DFT results

DFT (LDA) gives Sb4Te3 in R-3m a mass density of 6.81 g cm⁻³, a signed distance to the hull of all other phases (positive above) of 1 meV per atom and an electronic DOS g(E_F) of 0.05 per eV per atom.
DFT-r2SCAN gives CrGe2 in P6222 (no spin) a mass density of 8.03 g cm⁻³ and an energy of cohesion of 3.50 eV atom⁻¹.
DFT-r2SCAN gives Pt17Ge9 in Cm a mass density of 15.90 g cm⁻³, a signed distance to the hull of all other phases (positive above) of 60 meV per atom, an energy of cohesion of 5.43 eV atom⁻¹ and an electronic DOS g(E_F) of 0.19 per eV per atom.
r²SCAN+rVV10 gives a-Al2O3-HfO2-TeO2 (molar ratio 25.8:25.2:49.1) (remark: a learned potential made the glass) a ρ of 5.512 g cm⁻³, a Young's modulus of 88.045 GPa, a mean cation coordination number of 4.682, an average bond distance of 1.938 Å and a formation energy per atom of -2.441 eV atom⁻¹.